Simulation summary

full-Heusler GaCrFe2
functional: PBEsol
conventional cell volume (Z = 4): 176.6 Å³
volume per atom: 11.04 Å³

orthorhombic Mg3O2Se (space group Immm)
functional: PBEsol+D3(BJ)
conventional cell volume (Z = 2): 152.5 Å³

monoclinic MgSnGe2N4 (space group Cm)
functional: PBEsol
conventional cell volume (16 atoms): 213.2 Å³
volume per atom: 13.32 Å³

hexagonal MoWS4 (space group P-6m2)
functional: r2SCAN+rVV10
conventional cell volume: 108.3 Å³
number of formula units Z: 1

tetragonal PbZn2YMg (space group I-4m2)
functional: vdW-DF-C09
conventional cell volume (10 atoms): 211.6 Å³
volume per atom: 21.16 Å³

zinc-blende BP (space group F-43m)
functional: PBE
conventional cell volume: 94.16 Å³
number of formula units Z: 4
volume per atom: 11.77 Å³

SrMg2InAl (space group I4mm)
functional: LDA
conventional cell volume: 252.6 Å³
number of atoms in the cell: 10

tetragonal Ti2SrBaO6 (space group I4mm)
functional: MACE-MPA-0 (machine-learned potential)
conventional cell volume: 257.5 Å³
number of atoms in the cell: 20

InSb (space group P42/mnm)
functional: PBEsol
conventional cell volume (Z = 4): 292.5 Å³

monoclinic MoTaZr2C4 (space group C2/m)
functional: r²SCAN
conventional cell volume (16 atoms): 188.5 Å³

orthorhombic Hg5S3SeTe (space group Imm2)
functional: r²SCAN
conventional cell volume: 572.1 Å³
number of formula units Z: 2

rhombohedral YOCl
functional: vdW-DF3-opt2
conventional cell volume (hexagonal axes): 342.5 Å³
number of atoms in the cell: 18
volume per atom: 19.03 Å³